r2SCAN+U gives RaLaCo2O5 (space group C2/m) a volume of 14 Å³/atom.